Calculated properties

YMgZr2 (P4mm, tetragonal); r2SCAN meta-GGA; ε′(633 nm) -5.8; imaginary permittivity ε″ at 633 nm 20
CaNb6Sn6 (P6/mmm, hexagonal); r2SCAN meta-GGA; plasma energy ħω_p 2.57 eV; Fermi velocity vF (rms) 3.90 ×10⁵ m/s; product of resistivity and mean free path 31.8 ×10⁻¹⁶ Ω m²; minimum unscreened plasma frequency 1.88 eV; maximum plasma frequency 2.85 eV; figure of merit ρλ along the optimal transport axis 26.6 ×10⁻¹⁶ Ω m²
La6Sb2As3Se (C2/m, monoclinic); r²SCAN+rVV10; zz component of the Sb electric-field-gradient tensor in its principal axis system 0.75 ×10²¹ V/m²; asymmetry parameter of the electric field gradient at Sb 0.41; magnitude of the Sb quadrupole coupling constant 9.91 MHz; highest zero-field quadrupole resonance frequency of the Sb nuclei 2.88 MHz; zz component of the Se electric-field-gradient tensor in its principal axis system -1.96 ×10²¹ V/m²; asymmetry parameter of the electric field gradient at Se 0.01
Fm-3m Pd(100) on P-3m1 SnSe2(0001); r²SCAN+rVV10 with HSE06 band edges (remark: this method failed a lab check: a barrier's change between two metals on one substrate); electron barrier height 0.16 eV; hole barrier height 1.10 eV
NpMo2O6 (P42/mnm, tetragonal); r²SCAN+U; calculated VBM–CBM gap 0.00 eV
C10H22Cl2N2O4 (P-1); r²SCAN+rVV10; energy above hull (E_hull) 153 meV/atom; cohesion energy 4.23 eV/atom; mass per unit volume 1.39 g/cm3
ThAu2 (P6/mmm, hexagonal); r2SCAN meta-GGA; ⟨v_F²⟩^(1/2) 0.60 ×10⁶ m/s; logarithmic moment ωln of the Eliashberg function 7.7 meV; Allen–Dynes root-mean-square phonon frequency ω2 9.1 meV; product λ⟨ω²⟩ of electron-phonon coupling strength and mean-square phonon energy 32 meV²; median phonon energy weighted by α²F(ω)/ω 8.8 meV; maximum phonon energy 19 meV
Ni(BF4)F (C2/c); r²SCAN+U; vib. free energy (50 K) 76 meV/atom; vib. free energy (100 K) 74 meV/atom; vib. free energy (200 K) 63 meV/atom; vib. free energy (298 K) 45 meV/atom; vib. free energy (600 K) -46 meV/atom; vib. free energy (1000 K) -218 meV/atom